Simulation summary

MACE-MPA-0 (machine-learned potential) gives orthorhombic RuIrO<sub>4</sub> in Cmmm, #65 a conventional cell volume of 132.2 Å³ and a number of formula units Z of 2. r²SCAN gives monoclinic LaYO<sub>3</sub> in P2<sub>1</sub>/m, #11 a conventional cell volume (10 atoms) of 149.5 Å³. MS-PBEl gives tetragonal BaZnGa<sub>2</sub>Al in I-4m2, #119 a conventional cell volume of 223.9 Å³, a number of atoms in the cell of 10 and a volume per atom of 22.39 Å³. r2SCAN+rVV10 gives orthorhombic Ca<sub>2</sub>Mn<sub>2</sub>SbAs<sub>3</sub> in Imm2, #44 a conventional cell volume (16 atoms) of 351.7 Å³.